Mo4SeTe7 (space group P3m1); LDA; unit-cell volume 285.4 Å³; number of formula units Z 1; volume per atom 23.78 Å³
monoclinic GeOP₂Si (space group P2₁); PBEsol; conventional cell volume (10 atoms) 185.1 Å³
tetragonal AlPt₈ (space group I4/mmm); MEAM (force field); unit cell volume (18 atoms) 266.5 Å³
orthorhombic MoNb (space group Cmmm); SCAN; unit-cell volume (4 atoms) 66.90 Å³
HfZrO₄ (HZO) (space group P2₁/m); PBEsol; unit-cell volume (12 atoms) 131.3 Å³
tetragonal CaMo₂O₈Pb (space group I4̄); BEEF-vdW; unit cell volume 355.9 Å³; number of formula units Z 2
Hf2TiS3Se3 (space group R3); LDA; volume of the unit cell (hexagonal axes) 563.2 Å³; number of formula units Z 3; volume per atom 20.86 Å³
tetragonal N₂VZr (space group P4/mmm); SevenNet-0 (machine-learned potential); unit-cell volume 43.26 Å³; number of formula units Z 1; volume per atom 10.82 Å³
triclinic F₄O₂P₂ (space group P1̄); r²SCAN+D4; unit cell volume (Z = 2) 239.2 Å³; volume per atom 14.95 Å³
tetragonal CdRuTi₃Zn (space group I4/mmm); PBEsol; unit-cell volume 377.6 Å³; number of atoms in the cell 24
trigonal K₃Nb₃Ni₂O₁₂ (space group P31m); PBE+U; volume of the conventional unit cell (20 atoms) 324.0 Å³; volume per atom 16.20 Å³
orthorhombic AuHgPd₄Zr₂ (space group Cmmm); r²SCAN+D3(BJ); unit cell volume (Z = 2) 268.4 Å³
monoclinic BaCuScSe₃ (space group P2₁/m); PET-OMat-S+D3(BJ) (machine-learned potential); volume of the unit cell 291.7 Å³; number of atoms in the cell 12; volume per atom 24.31 Å³
tetragonal CdTe₂Zn (space group P4̄m2); r2SCAN; cell volume V 126.1 Å³; number of formula units Z 1
Sn3Ta3C4Ge2 (space group P3m1); LDA; unit-cell volume (12 atoms) 209.8 Å³
tetragonal Ba₃S₇Ta₂ (space group I4/mmm); r2SCAN; volume of the conventional unit cell (Z = 2) 593.3 Å³; volume per atom 24.72 Å³
cubic CoPd₄Sn₄Zr₄ (space group P4̄3m); r²SCAN+rVV10; unit-cell volume 259.1 Å³; number of formula units Z 1
triclinic Ni₇PdSi₈ (space group P1̄); r2SCAN; unit-cell volume 393.3 Å³; number of formula units Z 2; volume per atom 12.29 Å³
cubic P₁₂Zr (space group Fm3̄m); SevenNet-0 (machine-learned potential); conventional cell volume 1073 Å³; number of formula units Z 4
γ-ferric oxyhydroxide (space group Cmc2₁); r²SCAN+U; unit cell volume (16 atoms) 149.4 Å³
triclinic Cd₃(BO₃)₂ (cadmium orthoborate) (space group P1̄); r2SCAN; unit cell volume (Z = 2) 269.1 Å³
rhombohedral MnTi₂V₃ (space group R3̄m); r²SCAN+rVV10; conventional cell volume (hexagonal axes) 252.7 Å³; number of formula units Z 3
tetragonal GaLu₄Mg₃ (space group P4/mmm); OFR2; volume of the conventional unit cell 188.8 Å³; number of atoms in the cell 8; volume per atom 23.60 Å³
cubic GaTe₈W₄ (space group F4̄3m); PBE; unit cell volume (Z = 4) 1320 Å³
cubic lithium sulphide; PET-OMAD-S (machine-learned potential); unit-cell volume (12 atoms) 180.6 Å³; volume per atom 15.05 Å³
cubic HfSi (hafnium monosilicide) (space group F4̄3m); r²SCAN+SOC; unit cell volume (Z = 4) 220.8 Å³
monoclinic Au₄O₁₀Pb₂ (space group P2/c); r²SCAN+rVV10; cell volume 492.2 Å³; number of formula units Z 2
tetragonal B₂FeRuSr (space group I4̄m2); HISS; unit cell volume (Z = 2) 158.8 Å³
CdI2-type cobalt bromide; LDA; cell volume (Z = 1) 60.69 Å³; volume per atom 20.23 Å³
rhombohedral AgS₃U (space group R3c); r2SCAN; conventional cell volume (hexagonal axes, Z = 6) 696.3 Å³
orthorhombic AlAsGaP (space group Pmm2); MACE-MPA-0 (machine-learned potential); unit cell volume 265.2 Å³; number of formula units Z 3; volume per atom 22.10 Å³
tetragonal AlCo₂Hf₂Ir₂Mg (space group P4̄m2); r2SCAN; volume of the conventional unit cell (8 atoms) 120.7 Å³